ScAsSe3 (Pnma), temperature: 300 / r²SCAN+rVV10 / lattice thermal conductivity κ$_{L}$ in the c direction at room temperature from the phonon BTE with the r2SCAN functional: 1.59 W m-1 K-1